the study of adsorption in BEEF-vdW (on RPBE's structures) gives the (100) face of FeSi-type RuSi a spread of the adsorption energy of H over BEEF-vdW's ensemble of 0.07 eV.